r2SCAN predicts that AlB2-type ytterbium disilicide has a DOS at the Fermi level (SOC included) of 0.47 per eV per atom. r2SCAN gives Fe₄Co₈Ga₃Ge in R3̄m, #166 a tensile strain at maximum stress of 20 % and an ideal tensile strength along the c axis of 26.2 GPa. r2SCAN gives AlB2-type gadolinium diboride a μ_Gd of 7.09 μ_B. r2SCAN gives Hf₂ZrP in Cmcm, #63 an average imaginary part of the interband relative permittivity (800–2500 nm) of 27. PBEsol+SOC predicts that Cu₂MnSnOSe₃ in Cm, #8 has a density of states within about 0.2 eV of the Fermi energy of 0.137 states/eV per atom, a largest single-site spin moment (m_max) of 4.172 μ_B and a maximum absolute m_orb over all atomic sites of 0.009 μ_B. r2SCAN predicts that MnP-type cobalt monoarsenide has a real relative permittivity (n² − k²) at 633 nm of 3.0 and an ε″(633 nm) of 17. MACE-MPA-0 (machine-learned potential) predicts that Ta₄FeP in P4/mcc, #124 has an E_form of -0.43 eV/atom. HSE06 predicts that a K₃CrH₆(110) slab in Fm3̄m, #225 (film thickness 11.9 Å) has a separation of the film's two opposite outermost atomic planes of 11.03 Å and a minimum atomic pair distance r_min of 1.721 Å. r2SCAN gives CaHfRh₂ in P4/mmm, #123 an unscreened plasma frequency of 4.54 eV, an rms electron group velocity at E_F of 6.44 ×10⁵ m/s, a ρλ of 16.8 ×10⁻¹⁶ Ω m², a smallest principal plasma frequency of 4.05 eV, a ħω_p (max) of 5.39 eV and a resistivity–mean free path product along the best axis of 11.7 ×10⁻¹⁶ Ω m². r2SCAN+rVV10 predicts that Fm-3m Pt(111) on R-3 La4Ti3O12(0001) has a minimum distance across the interface d_min of 2.38 Å and an interfacial dipole energy of 2.87 eV. r2SCAN shifted to the HSE06 gap predicts that SrTaO2N in C2221 has a calculated energy difference ΔE (absorption onset minus band gap) of 0.16 eV, an E_onset (direct absorption, α = 10/μm) of 3.02 eV, a direct-transition absorption coefficient α(589 nm) of 0.00 per μm and a limiting efficiency of a 0.5-micrometre-thick solar cell based on the direct absorption spectrum of 16.3 %. BEEF-vdW predicts that a neutral missing indium atom (V_In) (site 2 of 3) in In₃Ga₄Sb₇ in P1, #1 (28 atoms per supercell, pure elements as reference) (remark: doubtful: it includes the strain energy of another functional's geometry) has an E_f of 1.28 eV. r2SCAN+U+rVV10 predicts that Na₃Li₃CrBr₈ in C2/m, #12 has a minimum Cr–Br interatomic distance of 2.59 Å, a minimum Li–Br interatomic distance of 2.72 Å and a minimum Na–Br interatomic distance of 2.89 Å. r2SCAN predicts that RbZr₅ON₅ in P2₁/m, #11 has an energy above the lowest-energy combination of other phases of 34 meV/atom and an electronic density of states at the Fermi level N(E_F) of 0.10 per eV per atom. r2SCAN+rVV10 predicts that monoclinic germanium monoarsenide has an elastic tensor component C46 of 15.6 GPa. r2SCAN+rVV10 with HSE06 band edges gives interstitial H in Ca5Ga2Sb6 in Pbam a (0/−) level relative to the valence band maximum of 0.02 eV and a (0/−) level's depth below the conduction band minimum of 0.35 eV. PBEsol predicts that Ga3AlAs2Sb2 in R3m (+2% uniaxial strain along [1-100]) has a unit-cell edge length a of 4.234 Å, a lattice constant c of 40.71 Å, a ρ_calc of 5.029 g/cc, an avg. NN distance r_NN of 2.522 Å, a shortest Ga–neighbor distance in the first coordination shell of 2.461 Å and a longest Ga bond length in the first coordination shell of 2.652 Å. r2SCAN+rVV10 predicts that Rb2LiIrCl6 in P-3m1 has an electron band mass of 1.40 m0. r2SCAN+rVV10 predicts that MnMoSe4 in P-6m2 (at 600 K) has a lattice contribution to the thermal conductivity of 14 W m-1 K-1, an isotopically pure lattice thermal conductivity of 14 W m-1 K-1, a phonon thermal conductivity for a grain size of 100 nm of 7.8 W m-1 K-1, a lattice thermal diffusivity (D_lat) of 6.9 mm²/s, an isochoric volumetric heat capacity of 1.96 MJ/(m³ K) and a heat-capacity-weighted mean anharmonic linewidth relative to frequency (%) of 1.1. r2SCAN predicts that Zr₃IrAl₃ in Cmcm, #63 has a 4d-projected local density of states at the Fermi level per eV per zirconium atom of 0.83, a 5d-projected local density of states at the Fermi level per eV per iridium atom of 0.49 and a 3p-projected local density of states at the Fermi level per eV per aluminum atom of 0.17. r2SCAN+rVV10 predicts that ordered CaTe₀.₅S₀.₅ in P6₃/mmc, #194 has a V_zz(S) of -1.44 ×10²¹ V/m², a S quadrupolar asymmetry parameter η_Q of 0.00, an unsigned quadrupole coupling constant (QCC) of S of 2.42 MHz and a max. NQR freq. (S) of 1.21 MHz. HSE06 gives BaGe2P2 in P42mc a calculated energy band gap of 1.25 eV. r2SCAN+rVV10 with HSE06 band edges predicts that the Rb₂PbCl₆(110) (Fm3̄m)/Cs₂SnCl₆(110) (Fm3̄m) interface, lattice match 2 has a valence band offset of the film with respect to the substrate of 0.0240 eV and a conduction band offset of the film with respect to the substrate of -1.62 eV. PBEsol gives KInBr3 in R-3 a volume of 35.1 Å^3/atom.